DFT results

C54 TiSi2, aluminum substituting for silicon, +1% biaxial strain in the (001) plane, 1/24 doping / PBE / density of states within about 0.4 eV of the Fermi level 0.398 states/eV per atom
trigonal SnSi2Ge3 in P3m1, neutral silicon on the germanium site (next to 3 Si and 1 Sn), cell size N_atoms = 24 / PBEsol / density of states within about 0.4 eV of the Fermi level 0.099 states/eV per atom
rhombohedral B13Si2 in R-3m / RPBE / density of states within about 0.4 eV of the Fermi level 0.138 states/eV per atom
tetragonal CuAl in P4/mmm / LDA / density of states within about 0.4 eV of the Fermi level 0.289 states/eV per atom